compound & symmetry & functional & remark & result \\
\hline
GaO₆Y₃ & Cmc2₁ & r²SCAN & - & unit cell volume (40 atoms) 530.4 Å³ \\
NaS₂V & P3̄m1 & PBEsol & - & unit cell volume (Z = 1) 70.32 Å³ \\
Se₂SnTe₂Zr & C2/m & MS0 & - & unit cell volume (Z = 2) 348.2 Å³ \\
CuGaS₄Sn & I4̄ & r2SCANh & - & unit cell volume 307.2 Å³; number of formula units Z 2 \\
Co₄Pt & Immm & PBEsol & - & unit cell volume 114.9 Å³; number of atoms in the cell 10 \\
α-Zr & P6₃/mmc & SCAN+rVV10 & - & unit cell volume 46.39 Å³; number of atoms in the cell 2 \\
CNNbTi & P2/m & PBEsol & - & unit cell volume 81.41 Å³; number of atoms in the cell 8 \\
Tl3Sc3HfS8 & R-3m & r²SCAN & - & unit cell volume (hexagonal axes, 45 atoms) 1102 Å³; volume per atom 24.48 Å³ \\
Cu₂S₂Tl & I4/mmm & PBE & - & unit cell volume 198.2 Å³; number of atoms in the cell 10 \\
Ba₃CaGe₂O₆ & P3̄m1 & r²SCAN & - & unit cell volume (12 atoms) 213.1 Å³ \\
Br₂IRb & C2/m & r2SCAN+rVV10 & - & unit cell volume 306.3 Å³; number of formula units Z 2 \\
BeCd3HgS5 & P1 & PBEsol & - & unit cell volume (Z = 1) 222.4 Å³ \\
GaInN₂ & P3m1 & PBEsol & - & unit cell volume (4 atoms) 53.59 Å³ \\
NiO₄S & Cmcm & r2SCAN+U & - & unit cell volume (Z = 4) 257.0 Å³; volume per atom 10.71 Å³ \\
PdTe₄W & P3̄m1 & rev-vdW-DF2 & - & unit cell volume 158.8 Å³; number of atoms in the cell 6; volume per atom 26.47 Å³ \\
Li₂SrZn₄ & I4/mmm & r²SCAN & - & unit cell volume (14 atoms) 259.8 Å³ \\
Cd₂Tl₅ & I4/mmm & r2SCAN+rVV10 & - & unit cell volume 374.6 Å³; number of atoms in the cell 14 \\
BeCdSSe & P3m1 & PET-OMAD-S (machine-learned potential) & - & unit cell volume 82.34 Å³; number of atoms in the cell 4 \\
In4NSb3 & R3m & r²SCAN & - & unit cell volume (hexagonal axes, Z = 3) 721.1 Å³ \\
BaCuGa₂Zn & I4̄m2 & r2SCAN+SOC & - & unit cell volume 212.4 Å³; number of formula units Z 2 \\
AlFeHfRh & F4̄3m & PBEsol & - & unit cell volume (Z = 4) 226.2 Å³ \\
AgLi₂Pb & F4̄3m & PET-MAD-S 1.6 (machine-learned potential) & - & unit cell volume (16 atoms) 301.7 Å³ \\
MoSe₄Ti & C2/m & r2SCAN+D3(BJ) & - & unit cell volume (Z = 4) 506.6 Å³ \\
As₃BIn₄Sb₂ & Cm & r²SCAN & - & unit cell volume (20 atoms) 547.7 Å³ \\
PRbZn & P6₃/mmc & HSE06 & - & unit cell volume (6 atoms) 159.5 Å³ \\
AlGaIn₂P₄ & P3m1 & PBE & - & unit cell volume 188.7 Å³; number of formula units Z 1; volume per atom 23.58 Å³ \\
Sm3Co2In4 & P-6 & r²SCAN & - & unit cell volume 204.4 Å³; number of atoms in the cell 9 \\
AuBa₂In₃Sn₄ & P4̄m2 & r²SCAN & - & unit cell volume (Z = 1) 301.7 Å³; volume per atom 30.17 Å³ \\
O₃Rb₂Sn₂ & I2₁3 & r2SCAN+rVV10 & - & unit cell volume (28 atoms) 630.0 Å³ \\
RuCo7 & P-6m2 & HSE06 & doubtful: the run may have ended in a false, metastable or unconverged electronic or spin state & unit cell volume 97.71 Å³; number of atoms in the cell 8; volume per atom 12.21 Å³ \\
HfSTe & P3m1 & vdW-DF-cx & - & unit cell volume (Z = 1) 76.17 Å³; volume per atom 25.39 Å³ \\
Al₅Cu₆Ta & Cmmm & HSE06 & - & unit cell volume 329.0 Å³; number of atoms in the cell 24 \\